compound; symmetry; theory; γ_surf [J/m2]
(10-11)-oriented LiScTe2 surface; P-3m1; r2SCAN; 0.4